DFT results

compound & symmetry & theory & result \\
\hline
Ba-Ni-Zn compound Ba2Ni5Zn12 & R-3m & r²SCAN & unit cell volume (hexagonal axes, 57 atoms) 912.0 Å³ \\
L12 Pt3Zn & Pm-3m & r²SCAN & unit cell volume (Z = 1) 59.08 Å³; volume per atom 14.77 Å³ \\
Mg-Ni-Ga compound MgNi4Ga3 & R-3m & r2SCAN+rVV10 & unit cell volume (hexagonal axes, Z = 3) 291.2 Å³ \\
TlBr2I & C2/m & rev-vdW-DF2 & unit cell volume 294.2 Å³; number of formula units Z 2 \\
L21 NbFe2Al & - & r²SCAN & unit cell volume 204.3 Å³; number of formula units Z 4; volume per atom 12.77 Å³ \\
TlCr3S5 & C2/m & r²SCAN & unit cell volume (Z = 4) 693.0 Å³ \\
ScGe2 (scandium germanide) & Cmmm & r²SCAN & unit cell volume 456.0 Å³; number of formula units Z 8 \\
CsIH6 & R-3m & r²SCAN & unit cell volume (hexagonal axes) 467.7 Å³; number of atoms in the cell 24; volume per atom 19.49 Å³ \\
Th3ZrO8 (thorium zirconium oxide) & I-42m & r²SCAN & unit cell volume 339.6 Å³; number of atoms in the cell 24 \\
B1 ZnSe & - & PET-OMat-S (machine-learned potential) & unit cell volume (8 atoms) 155.8 Å³; volume per atom 19.47 Å³ \\
K3Zn2NiF9 & P-3m1 & r2SCAN+U & unit cell volume (Z = 1) 197.0 Å³ \\
Hf-Al compound Hf2Al & I4/mcm & HSE06 & unit cell volume 246.0 Å³; number of atoms in the cell 12; volume per atom 20.50 Å³ \\